Ti2ZrGeO8 in P2, monoclinic
functional: DFT (LDA)
cell volume (12 atoms): 138.6 Å³